First-principles data

When V6RuPd in Pm-3 is calculated with PBEsol, the Poisson's ratio (Hill average) is 0.303, the longitudinal speed of sound in a polycrystal is 6.778 km/s, the transverse speed of sound in a polycrystal is 3.604 km/s and the elastic Debye temperature is 506.8 K.
When cubic Mn (manganese) in Fm-3m, cubic is calculated with PET-OMAD-S (machine-learned potential), the Poisson's ratio (Hill average) is 0.369, the longitudinal speed of sound in a polycrystal is 6.601 km/s, the transverse speed of sound in a polycrystal is 3.007 km/s and the elastic Debye temperature is 462.8 K. In the lab, Mn (A12, I-43m) shows a transverse speed of sound of 3280 m/s, or 3.28 km/s. In the lab, Mn (I-43m) shows a longitudinal speed of sound of 5.56 km/s (298 K). In the lab, Mn (cubic) shows a Poisson's ratio of 0.24 and a Debye temperature of 400 K.
We ran r2SCAN on trigonal Sc3MnPb2 in P-3m1, trigonal and found that its Poisson's ratio (Hill average) is 0.360, its longitudinal speed of sound in a polycrystal is 3.611 km/s, its transverse speed of sound in a polycrystal is 1.687 km/s and its elastic Debye temperature is 200.7 K.
When half-Heusler MgCuSb is calculated with PET-OMAD-S (machine-learned potential), the Poisson's ratio (Hill average) is 0.272, the longitudinal speed of sound in a polycrystal is 4.438 km/s, the transverse speed of sound in a polycrystal is 2.484 km/s and the elastic Debye temperature is 305.9 K.